double perovskite Ba$_{2}$DyMoO$_{6}$ by DFT-r2SCAN (remark: 4f moments left out) => total magnetic moment per atom 0.10 μ_B/atom